[DFT (r2SCAN)] AlNb2C MAX phase: elastic constant C11 = 327 GPa, elastic constant C12 = 106 GPa, elastic constant C13 = 123 GPa, elastic constant C33 = 311 GPa, elastic constant C44 = 147 GPa
[r²SCAN+rVV10] monoclinic Bi4Au2Pd [C2/m, #12]: elastic constant C46 = 7.9 GPa
[DFT (r2SCAN)] ScPt2Ga [Cmcm]: elastic constant C44 = 51.6 GPa, elastic constant C55 = 53.6 GPa, elastic constant C66 = 79.1 GPa
[r²SCAN+rVV10] monoclinic C11H13NO [P21, #4]: elastic constant C46 = -2.4 GPa
[r²SCAN+rVV10] La4GePTe2 [P2/m]: elastic constant C46 = 20.5 GPa
[DFT (r2SCAN)] rhombohedral magnesium aluminium oxide [R3m, #160]: elastic constant C11 = 379 GPa, elastic constant C12 = 126 GPa, elastic constant C13 = 96.9 GPa, elastic constant C33 = 400 GPa, elastic constant C44 = 94.1 GPa, elastic constant C14 = -41.8 GPa
[r²SCAN+rVV10] tetragonal Hg4MgSe5 [I-4m2, #119]: elastic constant C11 = 72.1 GPa, elastic constant C12 = 30.6 GPa, elastic constant C13 = 46.7 GPa, elastic constant C33 = 60.5 GPa, elastic constant C44 = 20.6 GPa, elastic constant C66 = 7.2 GPa
[DFT (r2SCAN)] monoclinic tristrontium tellurate [P21/c, #14]: elastic constant C11 = 178 GPa, elastic constant C12 = 97.4 GPa, elastic constant C13 = 67.4 GPa, elastic constant C22 = 182 GPa, elastic constant C23 = 61.1 GPa, elastic constant C33 = 201 GPa
[DFT (r2SCAN)] Y12Zn6Sn [Im-3]: elastic constant C11 = 68.5 GPa, elastic constant C12 = 46.9 GPa, elastic constant C44 = 25.0 GPa
[DFT (r2SCAN)] cubic Ga12PdLa4 [Im-3m, #229]: elastic constant C11 = 137 GPa, elastic constant C12 = 44.7 GPa, elastic constant C44 = 55.9 GPa
[DFT (r2SCAN)] tetragonal BiNiSr2N [P4/mmm, #123]: elastic constant C11 = 99.0 GPa, elastic constant C12 = 30.1 GPa, elastic constant C13 = 28.7 GPa, elastic constant C33 = 231 GPa, elastic constant C44 = 29.8 GPa, elastic constant C66 = 31.2 GPa
[r²SCAN+rVV10] orthorhombic CdNa2Br4 [Cmmm, #65]: elastic constant C11 = 26.6 GPa, elastic constant C12 = 8.5 GPa, elastic constant C13 = 13.3 GPa, elastic constant C22 = 35.5 GPa, elastic constant C23 = 9.4 GPa, elastic constant C33 = 43.5 GPa
[r²SCAN+rVV10] monoclinic BiSnGa2 [P21/m, #11] (remark: elastically unstable): elastic constant C46 = -1.9 GPa
[DFT (r2SCAN)] tetragonal Zn8Ir4Mg [I4/mmm, #139]: elastic constant C11 = 257 GPa, elastic constant C12 = 33.9 GPa, elastic constant C13 = 93.4 GPa, elastic constant C33 = 296 GPa, elastic constant C44 = 70.5 GPa, elastic constant C66 = 14.4 GPa
[r²SCAN+rVV10] beta-metaboric acid: elastic constant C44 = 26.5 GPa, elastic constant C55 = 30.6 GPa, elastic constant C66 = 64.9 GPa, elastic constant C15 = -31.9 GPa, elastic constant C25 = -4.7 GPa, elastic constant C35 = -11.6 GPa
[DFT (r2SCAN)] monoclinic Bi4La2O9 [C2, #5]: elastic constant C46 = 5.9 GPa
[DFT (r2SCAN)] Sc6SbAs5 [C2/m]: elastic constant C46 = 17.2 GPa
[DFT (r2SCAN)] Zr2GaAl5 [Pbam]: elastic constant C44 = 76.1 GPa, elastic constant C55 = 75.9 GPa, elastic constant C66 = 61.6 GPa
[DFT (r2SCAN)] orthorhombic Al4InCo [Pmma, #51]: elastic constant C11 = 184 GPa, elastic constant C12 = 61.8 GPa, elastic constant C13 = 48.7 GPa, elastic constant C22 = 150 GPa, elastic constant C23 = 77.5 GPa, elastic constant C33 = 165 GPa
[r²SCAN+rVV10] tetragonal Cd2HgMgS4 [I-42m, #121]: elastic constant C11 = 73.2 GPa, elastic constant C12 = 56.0 GPa, elastic constant C13 = 56.2 GPa, elastic constant C33 = 74.5 GPa, elastic constant C44 = 24.9 GPa, elastic constant C66 = 24.9 GPa
[DFT (r2SCAN)] triclinic dipotassium dimolybdate [P-1, #2]: elastic constant C44 = 17.2 GPa, elastic constant C55 = 14.3 GPa, elastic constant C66 = 18.6 GPa, elastic constant C14 = -5.8 GPa, elastic constant C15 = 2.8 GPa, elastic constant C16 = -2.2 GPa
[DFT (r2SCAN)] Sr2Au3Ge [Pmm2]: elastic constant C44 = 20.1 GPa, elastic constant C55 = 25.5 GPa, elastic constant C66 = 23.9 GPa
[DFT (r2SCAN)] MgPd6Au [P4/mmm]: elastic constant C11 = 255 GPa, elastic constant C12 = 93.1 GPa, elastic constant C13 = 140 GPa, elastic constant C33 = 195 GPa, elastic constant C44 = 64.2 GPa, elastic constant C66 = 21.1 GPa
[DFT (r2SCAN)] Ba12PtAu6 [R-3]: elastic constant C11 = 29.2 GPa, elastic constant C12 = 15.6 GPa, elastic constant C13 = 16.6 GPa, elastic constant C33 = 29.3 GPa, elastic constant C44 = 9.9 GPa, elastic constant C14 = -1.2 GPa
[DFT (r2SCAN)] monoclinic HgCu2GeSeS3 [Cm, #8]: elastic constant C46 = -0.3 GPa
[DFT (r2SCAN)] V4WMn3 [P4/mmm]: elastic constant C11 = 247 GPa, elastic constant C12 = 41.1 GPa, elastic constant C13 = 48.8 GPa, elastic constant C33 = 288 GPa, elastic constant C44 = 91.2 GPa, elastic constant C66 = 93.5 GPa
[DFT (r2SCAN)] monoclinic NiHf2GeSi [C2/m, #12]: elastic constant C44 = 113 GPa, elastic constant C55 = 84.2 GPa, elastic constant C66 = 98.8 GPa, elastic constant C15 = -11.1 GPa, elastic constant C25 = 16.1 GPa, elastic constant C35 = 12.7 GPa
[DFT (r2SCAN)] tetragonal magnesium germanium diphosphide [I-42d, #122]: elastic constant C11 = 112 GPa, elastic constant C12 = 50.8 GPa, elastic constant C13 = 58.4 GPa, elastic constant C33 = 86.3 GPa, elastic constant C44 = 50.6 GPa, elastic constant C66 = 41.2 GPa
[r²SCAN+rVV10] rhombohedral diyttrium trisulfide [R-3c, #167]: elastic constant C11 = 117 GPa, elastic constant C12 = 69.2 GPa, elastic constant C13 = 57.4 GPa, elastic constant C33 = 102 GPa, elastic constant C44 = 33.4 GPa, elastic constant C14 = -2.5 GPa
[DFT (r2SCAN)] monoclinic Ni2TbB2 [C2/c, #15]: elastic constant C11 = 320 GPa, elastic constant C12 = 121 GPa, elastic constant C13 = 97.2 GPa, elastic constant C22 = 214 GPa, elastic constant C23 = 158 GPa, elastic constant C33 = 291 GPa
[DFT (r2SCAN)] tetragonal La3SrGe8 [P-4m2, #115]: elastic constant C11 = 84.0 GPa, elastic constant C12 = 37.1 GPa, elastic constant C13 = 63.1 GPa, elastic constant C33 = 62.0 GPa, elastic constant C44 = 15.6 GPa, elastic constant C66 = 31.9 GPa
[r²SCAN+U] monoclinic Pd2NiAgO6 [C2/m, #12]: elastic constant C44 = 4.4 GPa, elastic constant C55 = 3.3 GPa, elastic constant C66 = 70.0 GPa, elastic constant C15 = -2.0 GPa, elastic constant C25 = -2.4 GPa, elastic constant C35 = -4.6 GPa